* hexagonal Mn$_{3}$Ge, dilute Ga impurity: r2SCAN meta-GGA (remark: it replaces Ge) ΔH$_{soln}$ (at solute saturation) -0.07 eV, change in volume on solute incorporation 1.0 Å³ per solute atom
* FeAl (P4/mmm), dilute Si solute: r2SCAN meta-GGA (remark: it replaces Al) ΔH$_{soln}$ (at solute saturation) 0.11 eV, change in volume on solute incorporation -3.6 Å³ per solute atom
* cubic ZrN, dilute O$_{\mathrm{N}}$: r2SCAN meta-GGA ΔH$_{soln}$ (at solute saturation) 0.49 eV, change in volume on solute incorporation 0.4 Å³ per solute atom
* U$_{2}$Co$_{21}$B$_{6}$ (uranium cobalt boride) (Fm$\bar{3}$m, no. 225), dilute Cr impurity: r2SCAN meta-GGA (remark: it replaces Co) ΔH$_{soln}$ (at solute saturation) 0.42 eV, change in volume on solute incorporation 3.3 Å³ per solute atom, impurity moment μ$_{imp}$ 2.8 Bohr magnetons